scandium monogermanide (space group Cmcm) by r²SCAN => density 5.12 g/cm³, energy above competing phases -41 meV/atom, cohesive energy 4.85 eV/atom, states at Fermi level 0.47 per eV per atom
scheelite-type silver perrhenate by TASK => calculated excess of the least direct gap over the band gap in TASK 0.14 eV
Cs<sub>2</sub>LaPuS<sub>4</sub> (space group P2/m) by r2SCAN+rVV10 => site moments (Pu) 4.75 μB
mercury chromite (space group Fd-3m), (311)-oriented surface by r²SCAN (remark: may be polar) => surface energy 1.42 J/m²
Ni<sub>20</sub>P<sub>13</sub>Zr<sub>6</sub> (space group P-6) by r²SCAN => mean interband ε2 from 800 to 2500 nm 35
ScCoB4 (space group Pbam) by r²SCAN => plasma frequency 2.73 eV, rms Fermi velocity 2.82 ×10⁵ m/s, resistivity times mean free path 20.1 ×10⁻¹⁶ Ω m², lowest plasma frequency 2.59 eV, highest plasma frequency 2.93 eV, resistivity times mean free path along best axis 18.3 ×10⁻¹⁶ Ω m²
tin selenide (space group Fmm2) by HSE06 => calculated band gap with spin-orbit coupling 0.00 eV; vs experiment: SnSe (Pnma): band gap 0.9 eV (indirect)
BaRh2SnGe (space group I4mm) by r²SCAN => formation energy -0.74 eV per atom
Cs<sub>2</sub>O<sub>7</sub>Pb<sub>2</sub>Ti<sub>2</sub> (space group P-3m1) by HSE06 => calculated band gap 4.42 eV
Mo<sub>5</sub>TaW<sub>4</sub> (space group P4/mmm), (110)-oriented surface, slab thickness = 8.9 Å by PBEsol => work function 4.75 eV
Fe<sub>2</sub>Ge<sub>3</sub> (space group Pcca) by r²SCAN => nearest neighbours (Fe–Ge) 2.33 Å
Mn2I5Cl (space group Pm) by r2SCAN+U+rVV10 => calculated band gap 0.00 eV
monoclinic palladium diselenide by HSE06 => calculated least direct gap 0.76 eV, calculated band gap with spin-orbit coupling 0.70 eV, calculated least direct gap with spin-orbit coupling 0.75 eV; vs experiment: PdSe2 (distorted pyrite-type orthorhombic, Pbca): band gap 0.4 eV
P63/mmc Ti2GaC(0001) on P63/mmc MoSe2(0001) by r2SCAN+rVV10 => shortest distance across 2.51 Å, interface dipole 0.126 eV
Ga3AlSb4 (space group P-43m), Sb on Al's site by HSE06 => transition level above valence band (+2/+1) 0.55 eV, transition level below conduction band (+2/+1) 0.51 eV, transition level above valence band (+1/0) 0.87 eV, transition level below conduction band (+1/0) 0.19 eV
IrSn<sub>4</sub> (space group I4<sub>1</sub>/acd) by r²SCAN => shear modulus 44.7 GPa, Young's modulus 114 GPa, Poisson ratio 0.27, density 9.55 g/cm³, hydrostatic bulk modulus 82.7 GPa, universal anisotropy index 0.12
AgCsHgSe<sub>2</sub> (space group Cmme) by r2SCAN+rVV10 => nearest neighbours (Ag–Se) 2.47 Å, nearest neighbours (Hg–Se) 2.73 Å, nearest neighbours (Cs–Se) 3.67 Å
Al<sub>2</sub>As<sub>3</sub>Ga (space group I-4m2), (110)-plane biaxial strain: +2.4% by LDA => energy relative to the unstrained cell 8.695 meV/atom, mean in-plane stress, positive in tension 2.540 GPa
Ag<sub>2</sub>GeS<sub>4</sub>Sn (space group Pmn2<sub>1</sub>), Vac<sub>S</sub>, on the 4b lattice site at 0.2, 0.19, 0.59 by r2SCAN with HSE06 band edges (remark: further charges may be stable) => zero phonon line (electron capture at charge +2) 1.54 eV, relaxation energy (electron capture at charge +2) 0.66 eV, mean phonon energy (electron capture at charge +2) 27 meV, lower bound on the Huang Rhys factor (electron capture at charge +2) 24.6, classical barrier to nonradiative capture (electron capture at charge +2) 0.29 eV, emission peak if radiative (electron capture at charge +2) 0.88 eV
perovskite cerium scandate by HSE06 => calculated band gap 3.61 eV; vs experiment: band gap 2.91 eV
perovskite Ti<sub>3</sub>AlC(100)/fcc Cu(100) by r2SCAN+rVV10 => work of separation 3.40 J/m², shortest distance across 2.07 Å, contact potential -0.121 eV
NiPt<sub>2</sub>Zn (space group Cmmm) by r²SCAN => plasma frequency 6.03 eV, rms Fermi velocity 5.85 ×10⁵ m/s, resistivity times mean free path 8.75 ×10⁻¹⁶ Ω m², lowest plasma frequency 5.42 eV, highest plasma frequency 6.31 eV, resistivity times mean free path along best axis 7.85 ×10⁻¹⁶ Ω m²
Ba<sub>2</sub>HfS<sub>6</sub>Zr (space group Fm-3m) by HSE06 => electronic permittivity 7.55, refractive index 2.75, birefringence 0.000, reflectance below the gap 0.218, electronic polarisability 40.8 Å³ per formula unit
Sc2N (space group R-3m), (11-20) surface, 8.0 Å film by PBEsol => work function 3.10 eV
CsKMg2As2 (space group P4mm), on the lattice of CsKMg2P2 by HSE06 => calculated band gap 1.94 eV
AsGeLiMgMn<sub>2</sub> (space group P4mm) by r²SCAN => volume 17.4 Å³ per atom
Ag<sub>2</sub>CaSr (space group Amm2) by SCAN (remark: doubtful: it includes the strain energy of another functional's geometry) => formation energy -0.34 eV per atom
Ag<sub>3</sub>CuSr<sub>6</sub> (space group P2<sub>1</sub>/m) by r²SCAN => plasma frequency 2.11 eV, rms Fermi velocity 2.74 ×10⁵ m/s, resistivity times mean free path 33.8 ×10⁻¹⁶ Ω m², lowest plasma frequency 2.00 eV, highest plasma frequency 2.19 eV, resistivity times mean free path along best axis 29.9 ×10⁻¹⁶ Ω m²
cubic O<sub>3</sub>SrV (space group Pm-3m) by r²SCAN => nearest neighbours (V–O) 1.92 Å, nearest neighbours (Sr–O) 2.72 Å
Tl2Re3S6 (space group C2/c) by r²SCAN => shear modulus 21.2 GPa, Young's modulus 54.5 GPa, Poisson ratio 0.29, density 7.92 g/cm³, hydrostatic bulk modulus 42.3 GPa, universal anisotropy index 0.64
NaPr2OsO6 (space group P21/c), (001) surface, ending in half a plane of Pr over O, from the bulk band edges by r²SCAN (remark: 4f levels left out) => surface electron affinity 1.30 eV
CsS<sub>2</sub>Sm (space group R-3m) by r2SCAN+rVV10 and r2SCAN => mean longitudinal polar phonon 33 meV